DFT results

Compound & Symmetry & Method & Calculated minimum direct band gap [eV] \\
\hline
Na₂CdMoF₈ & C2/m, No. 12 & hybrid DFT (HSE06) & 2.42 \\